Calculated properties

Compound  Symmetry  experimental value  Functional  Remark  Result
Cu₂Al  Fm-3m  -  BLYP  -  V/N 16.5 A^3/atom
orthorhombic barium difluoride  -  refractive index 1.518 (9-coordinated Ba, at 589 nm, mean over crystal directions if anisotropic); BaF2 (Fm-3m): electronic permittivity 2.09  r2SCAN shifted to the HSE06 gap  -  static refractive index n(0) 1.55; electronic dielectric constant 2.42; n(589 nm) 1.56; long-wavelength refractive-index anisotropy 0.004; birefringence at 589 nm 0.004; Abbe number 91
Ba₂HfSe₂S₂  I4/mmm  -  r2SCAN and r2SCAN+rVV10  -  highest polar LO phonon frequency 413 cm^-1
Bi₂O₂(AsO₄)  P2₁/c  -  r²SCAN  -  nearest-neighbour As–O distance 1.68 Å; nearest-neighbour Bi–O distance 2.18 Å
amorphous As5Te58Se37  -  -  r2SCAN+rVV10  a learned potential made the glass  harmonic specific heat at 100 K 0.189 J/(g K); harmonic specific heat at 150 K 0.210 J/(g K); harmonic specific heat at 200 K 0.219 J/(g K); harmonic specific heat at 250 K 0.224 J/(g K); harmonic specific heat at 300 K 0.227 J/(g K); harmonic specific heat at 400 K 0.229 J/(g K)
Au₄BiSb₃  Pm-3m  -  r²SCAN  -  plasma frequency 9.16 eV; rms band velocity at the Fermi level 12.7 ×10⁵ m/s; λ × ρ0 7.78 ×10⁻¹⁶ Ω m²
Zr₃Zn₁₁  Immm  -  r²SCAN  -  hyperbolic bandwidth 0.00 eV; average interband ε₂ between 800 and 2500 nm 40
Eu₂Co₃RuSi₄  C222  -  r²SCAN  -  V/N 15.8 A^3/atom
Ba2AuIn3  Cm  -  r²SCAN  -  shear modulus 17.1 GPa; Young's modulus (Y) 44.4 GPa; negative ratio of transverse to axial strain 0.30; ρ 7.26 g/cm3; inverse volume compressibility 35.9 GPa; universal elastic anisotropy (AU) 0.78
BaPdP₂  Cmcm  -  r²SCAN  -  orbital-resolved DOS at EF for Ba 5d (eV⁻¹ per Ba atom) 0.14; orbital-resolved DOS at EF for Pd 4d (eV⁻¹ per Pd atom) 0.28; orbital-resolved DOS at EF for P 3p (eV⁻¹ per P atom) 0.34
CsBe₂PH₂  Cmcm  -  r²SCAN  -  energy above hull (E_hull) 0.0 meV/atom; cohesive energy 3.17 eV atom⁻¹; ρ 2.86 g/cm3
ordered Zn₀.₅Hg₀.₅S₀.₅Se₀.₅  Cc  -  r2SCANh  -  Hg₂SSe–Zn₂SSe mixing energy (I-42d endmembers as reference) 4.620 meV/atom